{"formula": "delafossite CuGaO2", "sg": "R-3m", "case": "+0.8% uniaxial strain along [0001]", "xc": "LDA", "lowest optical phonon frequency at Γ (imaginary shown as negative) [1/cm]": 135.4, "mean high-frequency relative permittivity": 6.017, "orientationally averaged refractive index in the long-wavelength limit": 2.453, "birefringence (ne − no)": -0.305}
{"formula": "ordered Mg0.5Hg0.5S", "sg": "P3m1", "case": "uniaxial strain ∥ [1-100]: +1.5%", "xc": "r2SCAN", "lowest optical phonon frequency at Γ (imaginary shown as negative) [1/cm]": 21.39}
{"formula": "AlCNSi", "sg": "P3m1", "case": "under 8 GPa pressure", "xc": "PBEsol", "lowest optical phonon frequency at Γ (imaginary shown as negative) [1/cm]": 241.2, "direction-averaged lattice contribution to the thermal conductivity at 300 K [W/mK]": 351.4, "lattice thermal conductivity κ⊥ (normal to c) at 300 K [W/mK]": 392.4, "κph ∥ c at 300 K [W/mK]": 269.5, "Tr(κL)/3 at 300 K with zero isotopic mass variance [W/mK]": 364.7}
{"formula": "Gd3NSc", "sg": "Pm-3m", "xc": "PBEsol", "lowest optical phonon frequency at Γ (imaginary shown as negative) [1/cm]": 94.25}
{"formula": "LaPt2Ag3", "sg": "P6/mmm", "xc": "HSE06", "lowest optical phonon frequency at Γ (imaginary shown as negative) [1/cm]": 39.95}
{"formula": "Cu3TaTi4", "sg": "P4/mmm", "xc": "PBEsol", "lowest optical phonon frequency at Γ (imaginary shown as negative) [1/cm]": 58.99}
{"formula": "PdSrZn4", "sg": "P-6m2", "xc": "r2SCAN", "lowest optical phonon frequency at Γ (imaginary shown as negative) [1/cm]": 75.44}
{"formula": "Al6NbTi", "sg": "P4/mmm", "xc": "HSE06", "lowest optical phonon frequency at Γ (imaginary shown as negative) [1/cm]": 161.7}
{"formula": "MoO6TaV2", "sg": "R3", "case": "under 5 GPa pressure", "xc": "PBEsol", "remark": "doubtful: it relaxed to a cell whose proportions differ from the given one's by over 8%", "lowest optical phonon frequency at Γ (imaginary shown as negative) [1/cm]": 151.8}
{"formula": "zircon-type scandium vanadate", "sg": "I41/amd", "case": "under 4 GPa pressure", "xc": "PBEsol", "lowest optical phonon frequency at Γ (imaginary shown as negative) [1/cm]": 76.48}
{"formula": "AlB3P2Sb2", "sg": "Cmm2", "case": "at 3 GPa", "xc": "PET-MAD-S 1.6 (machine-learned potential)", "lowest optical phonon frequency at Γ (imaginary shown as negative) [1/cm]": 94.86}
{"formula": "Al2AsIn2Sb3", "sg": "Pmm2", "xc": "PBEsol", "lowest optical phonon frequency at Γ (imaginary shown as negative) [1/cm]": 39.54, "direction-averaged lattice contribution to the thermal conductivity at 300 K [W/mK]": 10.47, "Tr(κL)/3 at 300 K with zero isotopic mass variance [W/mK]": 10.53}
{"formula": "LaS2Tl", "sg": "R-3m", "xc": "PBEsol", "lowest optical phonon frequency at Γ (imaginary shown as negative) [1/cm]": 45.74, "mean high-frequency relative permittivity": 7.270, "direction-averaged lattice contribution to the thermal conductivity at 300 K [W/mK]": 1.471, "lattice thermal conductivity κ⊥ (normal to c) at 300 K [W/mK]": 1.736, "κph ∥ c at 300 K [W/mK]": 0.943, "Tr(κL)/3 at 300 K with zero isotopic mass variance [W/mK]": 1.476}
{"formula": "MgAg2Al2", "sg": "C2/m", "case": "at 3 GPa", "xc": "EAM (force field)", "remark": "doubtful: it relaxed to a cell whose proportions differ from the given one's by over 8%", "lowest optical phonon frequency at Γ (imaginary shown as negative) [1/cm]": 32.79}
{"formula": "N6Zn", "sg": "C2", "xc": "r2SCAN", "lowest optical phonon frequency at Γ (imaginary shown as negative) [1/cm]": 54.56, "mean high-frequency relative permittivity": 2.924, "orientationally averaged refractive index in the long-wavelength limit": 1.710}
{"formula": "NbSi2Ti2", "sg": "P4/mbm", "case": "uniaxial strain ∥ [110]: +3%", "xc": "HSE06", "lowest optical phonon frequency at Γ (imaginary shown as negative) [1/cm]": 125.2}
{"formula": "titanium triselenide (TiSe3)", "sg": "P21/m", "case": "shear strain of +1.2% between the [010] and [100] directions", "xc": "r²SCAN+D3(BJ)", "lowest optical phonon frequency at Γ (imaginary shown as negative) [1/cm]": 44.89}
{"formula": "C5Sn3Ti2", "sg": "P3m1", "xc": "PET-MAD-S 1.6 (machine-learned potential)", "lowest optical phonon frequency at Γ (imaginary shown as negative) [1/cm]": 77.35, "direction-averaged lattice contribution to the thermal conductivity at 300 K [W/mK]": 45.96, "lattice thermal conductivity κ⊥ (normal to c) at 300 K [W/mK]": 58.12, "κph ∥ c at 300 K [W/mK]": 21.65, "Tr(κL)/3 at 300 K with zero isotopic mass variance [W/mK]": 55.26}
{"formula": "strontium magnesium fluoride (SrMgF4)", "sg": "I41/a", "xc": "HSE06", "lowest optical phonon frequency at Γ (imaginary shown as negative) [1/cm]": 84.70}
{"formula": "AlAu2Zr", "sg": "P63/mmc", "xc": "PBEsol", "lowest optical phonon frequency at Γ (imaginary shown as negative) [1/cm]": 63.31}
{"formula": "ferroelectric lithium tantalate", "sg": "R3c", "xc": "PBEsol", "lowest optical phonon frequency at Γ (imaginary shown as negative) [1/cm]": 138.5, "mean high-frequency relative permittivity": 5.100, "orientationally averaged refractive index in the long-wavelength limit": 2.258, "birefringence (ne − no)": 0.024, "experimental value": "electronic permittivity = 4.73 (single crystal, at 500 nm, in the basal plane, square of index near 500 nm, not long-wavelength limit), refractive index = 2.175 (single crystal, at 589 nm), size of the birefringence = 0.006 (single crystal, at 589 nm)"}
{"formula": "AgAlS4Sn", "sg": "I-4", "xc": "PBEsol", "lowest optical phonon frequency at Γ (imaginary shown as negative) [1/cm]": 58.06, "mean high-frequency relative permittivity": 6.829, "orientationally averaged refractive index in the long-wavelength limit": 2.613, "birefringence (ne − no)": -0.040}
{"formula": "HfO5Sc2", "sg": "C2/c", "case": "cell parameters taken from Lu2HfO5", "xc": "PBEsol", "lowest optical phonon frequency at Γ (imaginary shown as negative) [1/cm]": 86.83, "mean high-frequency relative permittivity": 4.644, "orientationally averaged refractive index in the long-wavelength limit": 2.155}
{"formula": "BInTi3", "sg": "Pm-3m", "xc": "PET-MAD-S 1.6 (machine-learned potential)", "lowest optical phonon frequency at Γ (imaginary shown as negative) [1/cm]": 157.1}
{"formula": "AlAu5", "sg": "P-62m", "xc": "PET-OMat-S (machine-learned potential)", "lowest optical phonon frequency at Γ (imaginary shown as negative) [1/cm]": 47.09}
{"formula": "CsNaH2", "sg": "R3m", "xc": "r2SCAN", "lowest optical phonon frequency at Γ (imaginary shown as negative) [1/cm]": 46.76, "mean high-frequency relative permittivity": 3.141, "orientationally averaged refractive index in the long-wavelength limit": 1.772, "birefringence (ne − no)": 0.047}
{"formula": "InGa3PAs3", "sg": "R3m", "xc": "GAM", "lowest optical phonon frequency at Γ (imaginary shown as negative) [1/cm]": 38.54}
{"formula": "α-RbN3", "sg": "I4/mcm", "xc": "r2SCAN", "lowest optical phonon frequency at Γ (imaginary shown as negative) [1/cm]": 67.88, "mean high-frequency relative permittivity": 2.460, "orientationally averaged refractive index in the long-wavelength limit": 1.568, "birefringence (ne − no)": -0.197}
{"formula": "BaO10Si2Sr5", "sg": "Fmm2", "case": "-1.2% (001) biaxial strain", "xc": "PBEsol", "lowest optical phonon frequency at Γ (imaginary shown as negative) [1/cm]": 40.88, "mean high-frequency relative permittivity": 3.616, "orientationally averaged refractive index in the long-wavelength limit": 1.901}
{"formula": "Ag2O7P2", "sg": "C2/m", "case": "shear strain of +3.38% between the [001] and [010] directions", "xc": "PBEsol", "lowest optical phonon frequency at Γ (imaginary shown as negative) [1/cm]": 49.07}
{"formula": "CsLaO2", "sg": "R-3m", "xc": "SG4", "lowest optical phonon frequency at Γ (imaginary shown as negative) [1/cm]": 42.74}
{"formula": "Mo2SSeTe2", "sg": "P3m1", "xc": "r²SCAN+D3(BJ)", "lowest optical phonon frequency at Γ (imaginary shown as negative) [1/cm]": 26.97}